Calculated properties

Q: What does AMSET without the carriers' screening of phonons (r2SCAN's bands fitted to HSE06's, with spin-orbit coupling) give for SnS in P213 (temperature: 300, bands: hse06, carriers: holes, doping: 19)?
A: The Seebeck coefficient calculated with AMSET at room temperature and a hole concentration of 10¹⁹ cm⁻³ is 458 uV/K.